First-principles data

crystal  symmetry  functional  maximum phonon frequency [1/cm]  ω_LO,max at Γ [1/cm]  DOS-weighted average phonon frequency ω_av [1/cm]  Debye temperature from the first moment of the phonon density of states [K]  largest gap in the phonon spectrum [1/cm]  ZPE [meV atom⁻¹]
tetragonal Ga2SbP  No. 115  r2SCAN+rVV10  349  345  193  370  55  35.9